- Ag2CdSnSe2S2 (space group Fmm2, #42), point defect N(S): r2SCAN+rVV10 with HSE06 band edges (-/0) acceptor level above the valence band 0.09 eV, (-/0) acceptor level below the conduction band 0.82 eV
- AgMgVO4 (space group Pnma, #62), point defect v(V): DD-RSH-CAM (remark: further charges may be stable) (5-/4-) transition level above the valence band 3.82 eV, (5-/4-) transition level below the conduction band 1.42 eV
- Zn4SeS3 (space group R3m, #160), point defect F(Se): r2SCAN with HSE06 band edges (remark: further charges may be stable) (-/+) transition level above the valence band 2.01 eV, (-/+) transition level below the conduction band 0.71 eV
- 2H-molybdenum disulfide, (N(S)–V(S)) defect complex: r2SCAN (remark: N_S–v_S(-2) has its parts in two layers; at or just beyond a band edge in HSE06) (2-/-) double acceptor level above the valence band 1.02 eV
- Ta3O6N (space group Cm, #8), point defect V(O), site 2a at 0.97 0 0.57: HSE06 (remark: further charges may be stable; By its imaginary polar vibration the perfect crystal would distort at 0 K, and these numbers are for the undistorted form) (+/2+) double donor level above the valence band 3.31 eV, (+/2+) double donor level below the conduction band 0.01 eV, (0/+) donor level above the valence band 3.33 eV, (0/+) donor level below the conduction band 0.00 eV
- GeS2 (space group P42/nmc), N on S's site: r2SCAN+rVV10 with HSE06 band edges (-/0) acceptor level above the valence band 0.97 eV, (-/0) acceptor level below the conduction band 1.29 eV
- amorphous Y2O3, C on O's site, mean over sites: r2SCAN (remark: the same calculation in HSE06 failed its lab check; a learned potential made the glass) (+/2+) double donor level above the valence band 2.09 eV, (0/+) donor level above the valence band 2.66 eV, (-/0) acceptor level above the valence band 2.60 eV, (2-/-) double acceptor level above the valence band 2.90 eV, (0/2+) transition level above the valence band 2.38 eV, (-/+) transition level above the valence band 2.63 eV
- Rb2Pt(CN)4 (space group Imma), P on N's site, site 8g at 0.25 0.53 0.25: r2SCAN with HSE06 band edges (0/+) donor level above the valence band 0.66 eV, (0/+) donor level below the conduction band 2.83 eV
- MgSiP2 (space group Pna21), interstitial Si: r2SCAN with HSE06 band edges (+/2+) double donor level above the valence band 1.40 eV, (+/2+) double donor level below the conduction band 1.15 eV, (2-/-) double acceptor level above the valence band 2.23 eV, (2-/-) double acceptor level below the conduction band 0.32 eV
- Bi2MgO4 (space group C2/m), Sn on Bi's site: DD-RSH-CAM (-/+) transition level above the valence band 2.76 eV, (-/+) transition level below the conduction band 1.31 eV
- ilmenite-type magnesium metagermanate (space group R-3, #148), point defect V(Mg): HSE06 (remark: further charges may be stable) (2-/-) double acceptor level above the valence band 1.65 eV, (2-/-) double acceptor level below the conduction band 4.28 eV
- Ba2Ti4O9F2 (space group C2/m, #12), point defect S(F): HSE06 (remark: further charges may be stable) (+/3+) transition level above the valence band 2.55 eV, (+/3+) transition level below the conduction band 1.56 eV, (-/+) transition level above the valence band 2.79 eV, (-/+) transition level below the conduction band 1.33 eV
- Ca2SnO4 (calcium orthostannate) (space group Imma, #74), point defect La(Ca), site 4e at 0 0.25 0.61: HSE06 (0/+) donor level above the valence band 3.68 eV, (0/+) donor level below the conduction band 0.06 eV
- alpha-alumina (space group R-3c, #167), (Ca(Al)–V(Al)) defect complex: r2SCAN (remark: Ca_Al–v_Al(+2) can rearrange into a lower defect; the host may rearrange around Ca_Al–v_Al(+2); Ca_Al–v_Al(+1) can rearrange into a lower defect; a lower state of Ca_Al–v_Al(+1) may be missing; Ca_Al–v_Al can rearrange into a lower defect) (+/2+) double donor level above the valence band -0.56 eV
- Na2HfSi2O7 (space group P-1), Na vacancy, site 2i at 0.24 0.39 0.11: DD-RSH-CAM (remark: further charges may be stable) (-/0) acceptor level above the valence band 2.33 eV, (-/0) acceptor level below the conduction band 6.46 eV
- La4Al2O9 (space group P2_1/c, #14), point defect V(Al), site 4e at 0.15 0.19 0.62: r2SCAN with HSE06 band edges (-/0) acceptor level above the valence band 2.01 eV, (-/0) acceptor level below the conduction band 3.71 eV, (3-/-) transition level above the valence band 2.32 eV, (3-/-) transition level below the conduction band 3.40 eV
- Cd4OS3 (space group Pmn21), interstitial H: r2SCAN with HSE06 band edges (0/+) donor level above the valence band 1.75 eV, (0/+) donor level below the conduction band 0.02 eV
- MgZn3S4 (space group P-43m), Ni on Mg's site: HSE06 (0/+) donor level above the valence band 0.09 eV, (0/+) donor level below the conduction band 3.48 eV, (-/0) acceptor level above the valence band 2.56 eV, (-/0) acceptor level below the conduction band 1.01 eV
- CdAs2 (cadmium diarsenide) (space group I4_122, #98), point defect C(As): r2SCAN+rVV10 with HSE06 band edges (-/0) acceptor level above the valence band 0.01 eV, (-/0) acceptor level below the conduction band 0.92 eV
- YIn3S6 (space group P2_1/m, #11), point defect V(Y): HSE06 (3-/-) transition level above the valence band 1.37 eV, (3-/-) transition level below the conduction band 0.60 eV
- chalcopyrite cadmium germanium arsenide (space group I-42d, #122), point defect Al(Ge): r2SCAN+rVV10 with HSE06 band edges (-/0) acceptor level above the valence band 0.01 eV, (-/0) acceptor level below the conduction band 0.51 eV
- CaWO4 (space group I41/a), interstitial H: DD-RSH-CAM (0/+) donor level above the valence band 4.90 eV, (0/+) donor level below the conduction band 2.43 eV, (-/0) acceptor level above the valence band 5.92 eV, (-/0) acceptor level below the conduction band 1.41 eV
- wurtzite AlN (space group P63mc), B on Al's site next to interstitial H: PBE0 (-/+) transition level above the valence band 4.32 eV
- double perovskite La2ZnPtO6, point defect V(Zn): DD-RSH-CAM (remark: further charges may be stable) (2-/-) double acceptor level above the valence band 0.79 eV, (2-/-) double acceptor level below the conduction band 3.48 eV